At the GGA-PBEsol level, tetragonal ScCuAl₄ (space group P4/mmm) shows a ρ_el-ph (T = 300 K, lowest-resistivity direction) of 8.42 μΩ-cm, a ratio of the resistivity along the least conductive direction to that along the most conductive of 2.70, a phonon contribution to the electrical resistivity at 77 K (Ziman formula) of 1.19 μΩ-cm, a temperature coefficient of the phonon-limited resistivity at room temperature of 0.391 % per K, a Drude scattering time τ at room temperature of 20.1 fs and a plasma frequency (PBEsol) of 4.77 eV.